Calculated properties

When a H interstitial defect in Bi2Si2O7 (space group C2/m, #12) is calculated with r2SCAN with HSE06 band edges (remark: further charges may be stable), the ε(+1/-1) − Ev is 2.62 eV and the Ec − ε(+1/-1) is 0.86 eV. We ran PBE0 on a complex of a Sc-on-Hf substitution and a Sr-on-Hf substitution in hafnium oxide (space group Pca21, #29) and found that its ε(0/-1) − Ev is 1.20 eV and its ε(-1/-3) − Ev is 2.01 eV. We ran HSE06 on Sn on Ga's site in In2GaF5 (space group C2/c) and found that its ε(+1/-1) − Ev is 1.43 eV and its Ec − ε(+1/-1) is 1.48 eV. We ran r2SCAN with HSE06 band edges on a H interstitial defect in Tb3WO6(BO3) (space group P63, #173) (remark: 4f levels left out) and found that its ε(+1/0) − Ev is 3.64 eV and its Ec − ε(+1/0) is 1.22 eV. When S vacancy in InSbS3 (space group Pnma) (site 4c at 0.0 0.25 0.88) is calculated with DD-RSH-CAM (remark: further charges may be stable), the ε(+2/0) − Ev is 1.78 eV and the Ec − ε(+2/0) is 0.46 eV. When C on O's site in Y2WO6 (space group P212121) (site 4a at 0.18 0.64 0.82) is calculated with HSE06 (remark: further charges may be stable), the ε(+4/+3) − Ev is 2.86 eV, the Ec − ε(+4/+3) is 2.12 eV, the ε(+3/+2) − Ev is 2.93 eV, the Ec − ε(+3/+2) is 2.05 eV, the ε(+2/0) − Ev is 3.10 eV and the Ec − ε(+2/0) is 1.89 eV. We ran r2SCAN on a complex of Zn on a lattice site and a Na interstitial defect in diamond cubic silicon and found that its ε(0/-1) − Ev is 0.14 eV. When a Ga-on-Si substitution in osmium sesquisilicide (space group Pbcn, #60) (site 8d at 0.13 0.4 0.4) is calculated with DD-RSH-CAM, the ε(0/-1) − Ev is 0.00 eV and the Ec − ε(0/-1) is 1.17 eV.